Calculated properties

formula  space group  theory  result
ThAsN  I4/mmm, no. 139  r2SCAN meta-GGA  cell volume V (Z = 4) 253.3 Å³; volume per atom 21.11 Å³
Nb₄Mo₃Pt  Pmmm, no. 47  HSEsol  cell volume V 129.2 Å³; number of atoms in the cell 8
Ga2Al2P3As  Amm2  DFT (PBEsol)  cell volume V 334.4 Å³; number of formula units Z 2
Ta3Mo  P21/m  EAM (force field)  cell volume V 138.9 Å³; number of formula units Z 2; volume per atom 17.36 Å³